We ran HSE06 hybrid DFT on TiPtPd2 (space group P4/mmm) and found that its unit cell volume is 58.93 Å³, its number of atoms in the cell is 4 and its volume per atom is 14.73 Å³. When trigonal BaMoAsO₆ (space group P312, #149) is calculated with PET-OMat-S (machine-learned potential), the unit cell volume (9 atoms) is 136.3 Å³ and the volume per atom is 15.14 Å³. We ran r2SCAN meta-GGA on orthorhombic FeNiB (space group Ima2, #46) and found that its unit cell volume (Z = 4) is 106.7 Å³. We ran DFT (PBEsol) on Na2SrPbI6 (space group R3) and found that its unit cell volume (hexagonal axes, 30 atoms) is 1218 Å³. When orthorhombic SrCaAu₃ (space group Cmcm, #63) is calculated with r2SCAN meta-GGA, the unit cell volume is 510.6 Å³ and the number of atoms in the cell is 20. We ran HSE06 hybrid DFT on monoclinic iron(III) niobate (space group Cc, #9) and found that its unit cell volume is 531.8 Å³ and its number of atoms in the cell is 48. When Cu5Ga (space group Cmmm) is calculated with r2SCAN+D3(BJ)-ATM, the unit cell volume is 141.4 Å³ and the number of formula units Z is 2. We ran HSE06+D3 on tetragonal KAg₂As (space group I4₁/amd, #141) and found that its unit cell volume is 491.5 Å³ and its number of formula units Z is 4. We ran PBEsol+D3 on trigonal MgCd₂HgSe₄ (space group P3m1, #156) and found that its unit cell volume is 218.5 Å³ and its number of atoms in the cell is 8. We ran DFT (PBEsol) on tetragonal Cs₂Sr₂PAs (space group P4mm, #99) and found that its unit cell volume (6 atoms) is 231.2 Å³ and its volume per atom is 38.53 Å³. We ran r2SCAN meta-GGA on B2 YbIr and found that its unit cell volume is 37.77 Å³ and its number of atoms in the cell is 2. We ran r2SCAN+rVV10 on rhombohedral CaPb₂WO₆ (space group R3, #146) and found that its unit cell volume (hexagonal axes, 30 atoms) is 425.1 Å³. We ran r2SCAN meta-GGA on orthorhombic Sc₆Pd₅Ag (space group Immm, #71) and found that its unit cell volume is 436.3 Å³, its number of atoms in the cell is 24 and its volume per atom is 18.18 Å³. We ran HSE06 hybrid DFT on Pt3Si (space group C2/m) and found that its unit cell volume is 235.4 Å³ and its number of atoms in the cell is 16. We ran r2SCAN meta-GGA on KLiCdO2 (space group P3m1) and found that its unit cell volume (5 atoms) is 72.49 Å³. When L12 lanthanum tristannide (space group Pm-3m, #221) is calculated with MS1, the unit cell volume (4 atoms) is 107.1 Å³.